the sodium yttrium bismuth oxide Na<sub>2</sub>YBiO<sub>4</sub> (P2/m) was studied in MACE-MPA-0 (machine-learned potential), where its G<sub>H</sub> equals 40.83 GPa, its isotropic Young's modulus in the Voigt–Reuss–Hill (VRH) scheme equals 103.2 GPa, its ν<sub>VRH</sub> equals 0.264, its longitudinal wave velocity of the polycrystalline aggregate equals 4.751 km s⁻¹, its v<sub>t</sub> (polycrystal) equals 2.690 km s⁻¹ and its Debye temperature (elastic) equals 361.1 K.

AlTlPAs (R3m) was studied in PBEsol, where its G<sub>H</sub> equals 31.71 GPa, its isotropic Young's modulus in the Voigt–Reuss–Hill (VRH) scheme equals 81.43 GPa, its elastic stiffness constant C<sub>11</sub> equals 113.0 GPa, its elastic stiffness constant C<sub>12</sub> equals 42.46 GPa, its elastic stiffness constant C<sub>13</sub> equals 34.04 GPa and its elastic stiffness constant C<sub>33</sub> equals 118.7 GPa.

the lithium osmium fluoride LiOsF<sub>6</sub> (P312) was studied in PBEsol, where its G<sub>H</sub> equals 15.85 GPa, its isotropic Young's modulus in the Voigt–Reuss–Hill (VRH) scheme equals 39.83 GPa, its elastic stiffness constant C<sub>11</sub> equals 46.88 GPa, its elastic stiffness constant C<sub>12</sub> equals 15.46 GPa, its elastic stiffness constant C<sub>13</sub> equals 15.39 GPa and its elastic stiffness constant C<sub>33</sub> equals 60.54 GPa.

CdCu<sub>2</sub>GeS<sub>2</sub>Te<sub>2</sub> (Fmm2) was studied in PBEsol, where its G<sub>H</sub> equals 23.13 GPa, its isotropic Young's modulus in the Voigt–Reuss–Hill (VRH) scheme equals 61.84 GPa, its max. Γ phonon freq. (computed cell) equals 306.3 cm⁻¹, its ν<sub>VRH</sub> equals 0.337, its longitudinal wave velocity of the polycrystalline aggregate equals 4.095 km s⁻¹ and its v<sub>t</sub> (polycrystal) equals 2.030 km s⁻¹.